Calculated properties

r2SCAN+U shifted to the HSE06 gap run on NiIrF6 in R-3 finished: theoretical optical absorption onset relative to Eg = 0.03 eV, optical absorption edge at 10 μm⁻¹ (direct transitions only) = 4.00 eV, direct-transition absorption coefficient α(589 nm) = 0.00 per μm, η_max of an ideal 0.5 μm thick solar cell (direct transitions only) = 7.9 %